First-principles data

r2SCAN+SOC gives negative charge carriers (e⁻) in CsLi2(OH)3 (space group P21/m) a S (300 K, doping 1e+18 cm⁻³) of -408 uV/K, a S (300 K, doping 1e+19 cm⁻³) of -217 uV/K and a S (300 K, doping 1e+20 cm⁻³) of -71 uV/K.
r2SCAN+SOC predicts that electrons in alpha-Hg2MoO4 (space group C2/c) has a S (300 K, doping 1e+18 cm⁻³) of -588 uV/K, a S (300 K, doping 1e+19 cm⁻³) of -390 uV/K, a S (300 K, doping 1e+20 cm⁻³) of -195 uV/K and a S (300 K, doping 1e+21 cm⁻³) of -64 uV/K.